DFT results

Within r2SCAN, RbBa3Ca12Nb16O48 (Fm-3) (wavelength: 633, thickness: 10) is found to have a contrast of the reflectance between polarisations at 633 nm of 0 points and a redness a* less yellowness b* of 45.